We ran r2SCAN+rVV10 shifted to the HSE06 gap on yellow-phase RbSnI3 (Pnma) and found that its long-wavelength index of refraction is 2.31, its electronic part of the relative permittivity (ε_el) is 5.33, its real refractive index (589 nm) is 2.51, its zero-frequency electronic birefringence Δn(0) is 0.082, its birefringence (λ = 589 nm) is 0.098 and its absorption threshold for vertical transitions at α = 1 μm⁻¹ is 2.71 eV.
When ThNH (F-43m) is calculated with r2SCAN shifted to the HSE06 gap, the long-wavelength index of refraction is 2.54, the electronic part of the relative permittivity (ε_el) is 6.43, the real refractive index (589 nm) is 2.66, the Abbe number is 16, the absorption threshold for vertical transitions at α = 1 μm⁻¹ is 4.25 eV and the calculated onset energy in excess of the band gap E_g is 0.83 eV.
We ran r2SCAN shifted to the HSE06 gap + SOC on LaBiSe3 (Pnma) and found that its long-wavelength index of refraction is 3.63, its electronic part of the relative permittivity (ε_el) is 13.2, its real refractive index (589 nm) is 4.40, its zero-frequency electronic birefringence Δn(0) is 0.061, its birefringence (λ = 589 nm) is 0.590 and its absorption threshold for vertical transitions at α = 1 μm⁻¹ is 1.32 eV.
When AuIrF6 (P-1, #2) is calculated with r2SCAN shifted to the HSE06 gap, the long-wavelength index of refraction is 2.38, the electronic part of the relative permittivity (ε_el) is 5.67, the real refractive index (589 nm) is 2.51, the zero-frequency electronic birefringence Δn(0) is 0.802, the birefringence (λ = 589 nm) is 2.982 and the absorption threshold for vertical transitions at α = 1 μm⁻¹ is 1.64 eV.